Calculated properties

At the SCAN level, LuTaO4 [I-4m2] shows a unit cell volume (12 atoms) of 169.8 Å³.
According to PET-MAD-S 1.6 (machine-learned potential), Ta2WAl [P4/mmm] has a unit cell volume (Z = 1) of 66.63 Å³.
At the SevenNet-0 (machine-learned potential) level, KScO2 [P63/mmc, hexagonal] shows a unit cell volume of 112.5 Å³ and a number of formula units Z of 2.
According to GGA-PBEsol, CdCl2 (cadmium dichloride) [R-3m, rhombohedral] has a unit cell volume (hexagonal axes, 9 atoms) of 237.0 Å³ and a volume per atom of 26.33 Å³.
At the PET-OMat-S (machine-learned potential) level, Ti2WCu [Fm-3m, cubic] shows a unit cell volume (Z = 4) of 243.1 Å³.
According to r²SCAN, YIr2Al2 [I4/mmm, tetragonal] has a unit cell volume (10 atoms) of 178.3 Å³.
At the MACE-MPA-0 (machine-learned potential) level, Ta3CoNi2Si3 [P3m1, trigonal] shows a unit cell volume (Z = 1) of 136.1 Å³ and a volume per atom of 15.12 Å³.
At the AM05 level, Nb2Co [I4/mcm, tetragonal] shows a unit cell volume (12 atoms) of 181.7 Å³.
According to r2SCAN+rVV10, Li3InCl6 (lithium hexachloroindate) [C2/m, monoclinic] has a unit cell volume (40 atoms) of 807.2 Å³.
According to GFN1-xTB (tight binding), InGa3P4 [P3m1, trigonal] has a unit cell volume of 185.2 Å³ and a number of formula units Z of 1.
According to r²SCAN, Pb2Pa2O7 [P1, triclinic] has a unit cell volume of 383.7 Å³, a number of atoms in the cell of 22 and a volume per atom of 17.44 Å³.
At the PET-OMat-S (machine-learned potential) level, BaSi (barium monosilicide) [Cmcm, orthorhombic] shows a unit cell volume of 255.9 Å³ and a number of atoms in the cell of 8.
At the GGA-PBE level, InGaPAs [R3m] shows a unit cell volume (hexagonal axes, 12 atoms) of 301.4 Å³.
At the LDA level, Ga2NP [R3m] shows a unit cell volume (hexagonal axes) of 184.2 Å³, a number of atoms in the cell of 12 and a volume per atom of 15.35 Å³.
At the HSE level, Nb2RuCo [P4/mmm, tetragonal] shows a unit cell volume (Z = 1) of 58.70 Å³.
According to GGA-PBEsol, CdHg4Zn3Te8 [R3m, rhombohedral] has a unit cell volume (hexagonal axes) of 1533 Å³ and a number of atoms in the cell of 48.
At the r²SCAN level, Mg2RuSi2 [Immm] shows a unit cell volume (Z = 2) of 163.3 Å³.
According to MACE-MPA-0 (machine-learned potential), B2 ruthenium monoaluminide [Pm-3m, cubic] has a unit cell volume (Z = 1) of 27.25 Å³.
According to HSE, Pb7Bi4Se13 [C2/m] has a unit cell volume (Z = 2) of 1423 Å³ and a volume per atom of 29.64 Å³.
According to vdW-DF3-opt2, Sr4Te3 [R-3m, rhombohedral] has a unit cell volume (hexagonal axes, Z = 3) of 840.0 Å³ and a volume per atom of 40.00 Å³.
At the GGA-PBEsol level, Hg3Zn2Te5 [C2, monoclinic] shows a unit cell volume (20 atoms) of 632.6 Å³.
At the r²SCAN level, ZnGeN2 [I-42d] shows a unit cell volume of 182.1 Å³ and a number of atoms in the cell of 16.
At the r²SCAN level, Sr2MgPt3Ga4 [P-4m2, tetragonal] shows a unit cell volume (10 atoms) of 203.8 Å³.
According to rev-vdW-DF2, Bi3SbS2Te4 [R3m, rhombohedral] has a unit cell volume (hexagonal axes) of 931.3 Å³, a number of formula units Z of 3 and a volume per atom of 31.04 Å³.
At the r²SCAN level, Ca2Ga3Al2 [C2/m, monoclinic] shows a unit cell volume (14 atoms) of 293.6 Å³ and a volume per atom of 20.97 Å³.
At the r2SCAN+rVV10 level, Rb2KSbSe4 [I-42m, tetragonal] shows a unit cell volume (Z = 2) of 536.5 Å³.
At the r2SCAN+rVV10 level, Ru2W3CN4 [P3m1, trigonal] shows a unit cell volume (Z = 1) of 103.2 Å³.
At the r2SCAN+D4 level, Al4S4TeSe [Imm2, orthorhombic] shows a unit cell volume of 493.5 Å³, a number of formula units Z of 2 and a volume per atom of 24.67 Å³.
At the GGA-PBE level, MnCuAl2 [P4/mmm, tetragonal] shows a unit cell volume of 52.86 Å³ and a number of atoms in the cell of 4.
According to GGA-PBEsol, Ni8Te [I4/mmm, tetragonal] has a unit cell volume of 203.3 Å³ and a number of formula units Z of 2.
According to SevenNet-l3i5 (machine-learned potential), Sc3RhIr2Ge3 [Amm2, orthorhombic] has a unit cell volume (18 atoms) of 301.6 Å³.
At the rMS-RPBEl level, Ir2SnGeTe8 [P-1] shows a unit cell volume (12 atoms) of 322.9 Å³ and a volume per atom of 26.91 Å³.